Computed values

## Ag2InAlSe4 [I-4]
PBEsol, with the gap widened to HSE06's results
electronic permittivity with the gap widened to HSE06's: 6.8
static permittivity with the gap widened to HSE06's: 9.6